First-principles data

AgO8P2Sb (space group P-3), electron transport
functional: HSE06 with spin–orbit coupling
S (900 K, doping 1e+18 cm⁻³): -561 μV/K
S (900 K, doping 1e+19 cm⁻³): -364 μV/K
S (900 K, doping 1e+20 cm⁻³): -178 μV/K
S (900 K, doping 1e+21 cm⁻³): -39 μV/K